Simulation summary

crystal & symmetry & case & method & photon energy ħω_max at the maximum of the defect emission band [eV] & classical capture barrier [eV] \\
\hline
SnS$_2$ & Fd$\bar{3}$m & phosphorus dopant on a sulfur site (P$_{S}$) & r2SCAN, against HSE06's band edges & 0.82 & 0.43 \\